We ran r2SCAN meta-GGA on Fe3Pt2 (space group I4/mmm) and found that its Pt spin moment magnitude (with SOC) is 0.44 μ_B and its net spin magnetisation including spin-orbit coupling is 10.26 μB per formula unit.